| crystal | symmetry | system | measured | method | remark | result |
|---|---|---|---|---|---|---|
| K3P11 (potassium phosphide) | Pbcn, orthorhombic | 300 K | - | r2SCAN+rVV10 | - | cubic forces at classical thermal displacements percent of harmonic 17; four phonon percent of heat carrying phonons scattering 14; tunnelling percent of conductivity 22 |
| intermetallic Mo2CoPt | Pmmm, orthorhombic | - | - | r²SCAN | - | quadrupole coupling size (Co) 9.70 MHz; highest NQR line (Co) 1.92 MHz |
| α-cristobalite gallium orthophosphate | - | - | - | r²SCAN | - | powder d 0.58 pm/V; largest d with pump and harmonic polarised alike 0.79 pm/V; Miller ratio 0.187 pm/V |
| intermetallic Ni6RhPt | P4/mmm, tetragonal | - | - | r²SCAN | - | net magnetic moment 0.79 μB/atom |
| Ga2Ti4CN | P-3m1, trigonal | - | - | r²SCAN | - | mean interband ε2 from 800 to 2500 nm 29 |
| Pt2HfS2Se4 | Cm, monoclinic | - | - | r2SCAN+rVV10 | - | hole mass (harmonic mean over directions) 1.246 m_e |
| KAlSi3O8 | P-1 | - | cohesive energy 5.8108 eV per atom (microcline, atomization enthalpy at 298 K, thermochemical enthalpies), density 2.56 g/cm³ (amazonite (feldspar)) | r²SCAN | - | energy above hull 0.0 meV/atom; cohesive energy 6.21 eV/atom; density 2.54 g/cm³ |
| ZnMgSi2P4 | I-4, tetragonal | free carriers (electrons) | - | r2SCAN+SOC | - | highest power factor over relaxation time (with a coefficient of at least 100 microvolt per K, 300 K) 2.6 ×10¹⁰ W/(m K² s); highest power factor over relaxation time (with a coefficient of at least 100 microvolt per K, 600 K) 24 ×10¹⁰ W/(m K² s); highest power factor over relaxation time (with a coefficient of at least 100 microvolt per K, 900 K) 50 ×10¹⁰ W/(m K² s) |
| Eu2PI | R-3m, rhombohedral | - | - | HSE | - | computed least direct gap 0.88 eV |
| intermetallic Mg3Pd4Al2(10-11) | P-3m1, trigonal | 10.3-Å-thick slab | - | GGA-PBEsol | - | computed band gap 0.00 eV |
| P2TeO7 | P-1, triclinic | - | - | r²SCAN | - | electronic permittivity 3.12; ionic permittivity 7.82; refractive index 1.77; birefringence 0.166; reflectance below the gap 0.077; electronic polarisability 13.4 Å³ per formula unit |
| non-crystalline Si–B–O–N (35.6 at.% Si, 6.3 at.% B, 13.4 at.% O and 44.8 at.% N) | - | - | - | r²SCAN | a learned potential made the glass | static dielectric constant 7.282 |